r²SCAN run on BaLa4Si3O13 (P-6), (10-12) surface finished: surface energy = 1.00 J/m²
r2SCAN+rVV10 run on cesium indium oxide CsInO₂ (No. 122), (1 1 0) slab finished: surface energy = 0.96 J/m²